Computed values

When BaNbNO2 in #99 is calculated with HSE06 hybrid DFT, the computed smallest direct gap is 3.289 eV.